According to DFT-PBEsol, Au3Pd3Mn2 [Pmmm, #47] (remark: another spin order may be lower) has a net moment of 9.17 μB per formula unit.
According to r²SCAN+rVV10, 2H-CoAgO2 has a net moment of 0.00 μB per formula unit.
At the r²SCAN+U level, FeLiF4 [C2/c, #15] shows a net moment of 0.00 μB per formula unit.
At the r²SCAN+rVV10 level, PdBe3Te4 [P-4m2, #115] shows a net moment of 0.00 μB per formula unit.
At the DFT-PBEsol level, cubic perovskite RuSrO3 shows a net moment of 1.46 μB per formula unit.
At the DFT-r2SCAN level, CoCu2Pd3In6 [P2/m] (remark: another spin order may be lower) shows a net moment of 1.05 μB per formula unit.
At the r²SCAN+rVV10 level, AlLiTe2 [Pna21, #33] shows a net moment of 0.00 μB per formula unit.
At the r²SCAN+rVV10 level, Cs2SbCl6 [Fm-3m, #225] shows a net moment of 0.00 μB per formula unit.
At the PBEsol+SOC level, Co4FeMn3 [P4/mmm, #123] shows a net moment of 16.76 μB per formula unit.
At the DFT-r2SCAN level, Mn3Co2Ge5 [P6/mmm] shows a net moment of 2.30 μB per formula unit.
According to DFT-r2SCAN, HgBa2Ge [Fm-3m, #225] has a net moment of 0.00 μB per formula unit.
According to DFT-r2SCAN, L12 CoNi3 [Pm-3m] has a net moment of 4.18 μB per formula unit.
At the r²SCAN+rVV10 level, Cu2BI5 [C2, #5] shows a net moment of 0.00 μB per formula unit.
At the r²SCAN+rVV10 level, BiNbO8Se2 [Aem2, #39] shows a net moment of 0.00 μB per formula unit.
According to DFT-r2SCAN, Lu2TeO6 [P2/c, #13] has a net moment of 0.00 μB per formula unit.
According to DFT-PBE, FeSb [P63/mmc, #194] (remark: doubtful; other calculations of this phase find no net moment) has a net moment of 1.47 μB per formula unit.
At the DFT-r2SCAN level, Fe2ThGe2 [I4/mmm, #139] shows a net moment of 0.00 μB per formula unit.
According to DFT-r2SCAN, RuMoNb2 [Fm-3m, #225] has a net moment of 0.00 μB per formula unit.
According to DFT-r2SCAN, NdPS4 [I41/acd, #142] (remark: 4f moments left out) has a net moment of 0.00 μB per formula unit.
According to optB86b-vdW+SOC, Al10WTi [P312, #149] (remark: another spin order may be lower) has a net moment of 0.56 μB per formula unit.
At the r²SCAN+rVV10 level, IrRuSe4 [P-3m1, #164] shows a net moment of 0.00 μB per formula unit.
According to DFT-PBEsol, La2FeAlO6 [P4/mmm] (remark: another spin order may be lower) has a net moment of 2.51 μB per formula unit.
At the DFT-r2SCAN level, ZnTi4O2 [Cmcm, #63] (remark: the magnetic order is undecided) shows a net moment of 0.00 μB per formula unit.
According to DFT-r2SCAN, GeF2 [Pnma, #62] has a net moment of 0.00 μB per formula unit.
At the DFT-r2SCAN level, Pt2Br3Cl [P21, #4] shows a net moment of 0.00 μB per formula unit.
According to r²SCAN+rVV10, CeSeCl [P21/c, #14] has a net moment of 1.00 μB per formula unit.
At the r²SCAN+rVV10 level, Eu2CaAs4 [Fdd2, #43] shows a net moment of 13.97 μB per formula unit.
At the DFT-r2SCAN level, SnSrN2 [I-4m2, #119] shows a net moment of 0.00 μB per formula unit.
According to r²SCAN+rVV10, Na2MgSnSe4 [P4/nbm] has a net moment of 0.00 μB per formula unit.
At the DFT-HSE06 level, OsFeSrO6 [P312, #149] (remark: doubtful) shows a net moment of 0.00 μB per formula unit.
According to HSE06+D3, In2SbP [I-42d, #122] has a net moment of 0.00 μB per formula unit.
According to DFT-r2SCAN, TaTi4C5 [I4/mmm, #139] has a net moment of 0.00 μB per formula unit.